In2Cr2O7 (space group C2/m) was studied in r²SCAN+U, where its net magnetic moment equals 0.00 μB/formula unit. NaLiTiCoO4 (space group Cm) was studied in PBE (remark: another spin order may be lower), where its net magnetic moment equals 3.00 μB/formula unit. Cs2NaCuCl6 (space group Fm-3m) was studied in r2SCAN, where its net magnetic moment equals 0.00 μB/formula unit. Within HSE06, Sc3Ag3CrSe8 (space group R-3m) (remark: another spin order may be lower) is found to have a net magnetic moment of 2.84 μB/formula unit. Within r²SCAN+U, SrFeIrO6 (space group P312) is found to have a net magnetic moment of 0.00 μB/formula unit. Zn3ZrTi2N6 (space group P31m) was studied in r²SCANh, where its net magnetic moment equals 0.00 μB/formula unit. Within r²SCAN+rVV10, PbGe7Te8 (space group R3m) is found to have a net magnetic moment of 0.00 μB/formula unit. Within r2SCAN, MgRuS2 (space group P-3m1) is found to have a net magnetic moment of 0.00 μB/formula unit. Within r²SCAN+D4, germanium selenide (GeSe) (space group P3m1) is found to have a net magnetic moment of 0.00 μB/formula unit. NaLa2RuO6 (space group C2/m) was studied in LAK (remark: not the ground state), where its net magnetic moment equals 3.0 μB/formula unit. Ti2Cu2Ga (space group P4/mbm) was studied in r2SCAN, where its net magnetic moment equals 0.00 μB/formula unit. Within LDA, HfPt5Sn (space group P4/mmm) is found to have a net magnetic moment of 0.00 μB/formula unit. Within r2SCAN, HfTi4N5 (space group R-3m) is found to have a net magnetic moment of 0.00 μB/formula unit. AcPd2Al5 (space group Immm) was studied in r2SCAN, where its net magnetic moment equals 0.00 μB/formula unit. BaZn(BO3)F (space group P-6) was studied in r2SCAN, where its net magnetic moment equals 0.00 μB/formula unit. Within r2SCAN, Cr2V4O13 (space group Fmmm) (remark: another spin order may be lower) is found to have a net magnetic moment of 6.00 μB/formula unit.